Simulation summary

Calculations on Sc5N4 [I4/m] with r2SCAN meta-GGA yield a theoretical band gap of 0.00 eV.
Calculations on NiAs-type PtSn [P6_3/mmc] ((0001)-plane biaxial strain: -1.5%) with SG4 yield a density of states within about 0.2 eV of the Fermi level of 0.356 states/eV per atom, a mean Fermi velocity of 9.780 10⁵ m/s, an energy relative to the unstrained cell of 7.813 meV/atom and a mean in-plane stress, positive in tension of -4.268 GPa.
With r2SCAN meta-GGA, we obtain for MgGaO(BO3) [Pnma] (at 300 K) a frequency below which heat is carried (50%) of 83 cm-1 and a frequency below which heat is carried (90%) of 248 cm-1.
With r2SCAN meta-GGA, we obtain for MnFe3 [Pm-3n] an electrons per atom (filled shells, Mn 3d) of 5.7, a band centre from the Fermi level (filled shells, Mn 3d) of -3.37 eV, an electrons per atom (filled shells, Fe 3d) of 6.7 and a band centre from the Fermi level (filled shells, Fe 3d) of -2.94 eV.